Calculated properties

At the r2SCAN meta-GGA level, Ag2ZnF5 [No. 9] shows a mean Bader charge on silver atoms of 1.05 e, a mean Bader charge on zinc atoms of 1.52 e and a mean Bader charge on fluorine atoms of -0.72 e.
At the r2SCAN meta-GGA level, Y2PdCuGa4 [No. 38] shows a mean Bader charge on yttrium atoms of 1.64 e, a mean Bader charge on palladium atoms of -1.17 e, a mean Bader charge on copper atoms of -0.65 e and a mean Bader charge on gallium atoms of -0.36 e.
At the r2SCAN meta-GGA level, SrLa3Al8 [No. 156] shows a mean Bader charge on strontium atoms of 1.19 e, a mean Bader charge on lanthanum atoms of 1.10 e and a mean Bader charge on aluminum atoms of -0.56 e.
At the r2SCAN meta-GGA level, NbTe3O9 [No. 9] shows a mean Bader charge on niobium atoms of 2.88 e, a mean Bader charge on tellurium atoms of 2.56 e and a mean Bader charge on oxygen atoms of -1.17 e.
According to r2SCAN meta-GGA, Ti2NiP2 [No. 194] has a mean Bader charge on titanium atoms of 1.51 e, a mean Bader charge on nickel atoms of -0.38 e and a mean Bader charge on phosphorus atoms of -1.32 e.
According to r2SCAN meta-GGA, ScMg2Bi [P4/mmm] has a mean Bader charge on scandium atoms of 1.15 e, a mean Bader charge on magnesium atoms of 0.65 e and a mean Bader charge on bismuth atoms of -2.46 e.
At the r2SCAN meta-GGA level, V5B2P [No. 140] shows a mean Bader charge on vanadium atoms of 0.92 e, a mean Bader charge on boron atoms of -1.39 e and a mean Bader charge on phosphorus atoms of -1.84 e.
At the r2SCAN meta-GGA level, FeNi2 [Cm] shows a mean Bader charge on iron atoms of 0.32 e and a mean Bader charge on nickel atoms of -0.16 e.
According to r²SCAN+rVV10, C5H8BrIN2OS [P-1] has a mean Bader charge on carbon atoms of 0.53 e, a mean Bader charge on hydrogen atoms of 0.17 e, a mean Bader charge on oxygen atoms of -1.23 e, a mean Bader charge on nitrogen atoms of -1.31 e, a mean Bader charge on sulfur atoms of 0.17 e and a mean Bader charge on iodine atoms of 0.19 e.
According to r2SCAN meta-GGA, Nb2OsPtSn2 [No. 122] has a mean Bader charge on niobium atoms of 1.34 e, a mean Bader charge on osmium atoms of -1.60 e, a mean Bader charge on platinum atoms of -1.76 e and a mean Bader charge on tin atoms of 0.33 e.
According to r2SCAN meta-GGA, Pd5Al2Ge [No. 55] has a mean Bader charge on palladium atoms of -0.81 e, a mean Bader charge on aluminum atoms of 1.78 e and a mean Bader charge on germanium atoms of 0.46 e.
At the r2SCAN meta-GGA level, CaMgZnGa2 [No. 119] shows a mean Bader charge on calcium atoms of 1.39 e, a mean Bader charge on magnesium atoms of 1.48 e, a mean Bader charge on zinc atoms of -0.43 e and a mean Bader charge on gallium atoms of -1.22 e.
At the r2SCAN meta-GGA level, Mg3Al7Si4O22 [No. 38] shows a mean Bader charge on magnesium atoms of 1.77 e, a mean Bader charge on aluminum atoms of 2.59 e, a mean Bader charge on silicon atoms of 3.33 e and a mean Bader charge on oxygen atoms of -1.67 e.
At the r²SCAN+rVV10 level, BaZnSnS4 [No. 43] shows a mean Bader charge on barium atoms of 1.54 e, a mean Bader charge on zinc atoms of 0.95 e, a mean Bader charge on tin atoms of 1.59 e and a mean Bader charge on sulfur atoms of -1.02 e.
According to r²SCAN+rVV10, CuScSnTe3 [No. 62] has a mean Bader charge on copper atoms of 0.13 e, a mean Bader charge on scandium atoms of 1.66 e, a mean Bader charge on tin atoms of 0.82 e and a mean Bader charge on tellurium atoms of -0.87 e.
At the r2SCAN meta-GGA level, PtZnGa [No. 8] shows a mean Bader charge on platinum atoms of -1.19 e, a mean Bader charge on zinc atoms of 0.53 e and a mean Bader charge on gallium atoms of 0.66 e.
According to r2SCAN meta-GGA, Hf3O [No. 155] has a mean Bader charge on hafnium atoms of 0.50 e and a mean Bader charge on oxygen atoms of -1.51 e.
According to r2SCAN meta-GGA, La2Co2Ni15 [No. 166] has a mean Bader charge on lanthanum atoms of 1.48 e, a mean Bader charge on cobalt atoms of 0.18 e and a mean Bader charge on nickel atoms of -0.22 e.
At the r²SCAN+rVV10 level, Pr2Ni2I [No. 63] shows a mean Bader charge on praseodymium atoms of 1.38 e, a mean Bader charge on nickel atoms of -0.96 e and a mean Bader charge on iodine atoms of -0.84 e.
At the r2SCAN meta-GGA level, LaMg7Ni5 [No. 44] shows a mean Bader charge on lanthanum atoms of 1.06 e, a mean Bader charge on magnesium atoms of 1.32 e and a mean Bader charge on nickel atoms of -2.06 e.
At the r²SCAN+rVV10 level, C18H30Br2N6O8 [No. 2] shows a mean Bader charge on carbon atoms of 0.48 e, a mean Bader charge on hydrogen atoms of 0.30 e, a mean Bader charge on oxygen atoms of -1.24 e, a mean Bader charge on nitrogen atoms of -1.04 e and a mean Bader charge on bromine atoms of -0.74 e.
According to r2SCAN meta-GGA, alpha-neodymium has a mean Bader charge on neodymium atoms of 0.00 e.
At the r2SCAN meta-GGA level, LiTi2CoIr2Al2 [No. 115] shows a mean Bader charge on lithium atoms of 0.82 e, a mean Bader charge on titanium atoms of 1.45 e, a mean Bader charge on cobalt atoms of -0.53 e, a mean Bader charge on iridium atoms of -3.37 e and a mean Bader charge on aluminum atoms of 1.78 e.
At the r²SCAN+rVV10 level, Cd5TeS4 [No. 119] shows a mean Bader charge on cadmium atoms of 0.87 e, a mean Bader charge on tellurium atoms of -0.61 e and a mean Bader charge on sulfur atoms of -0.93 e.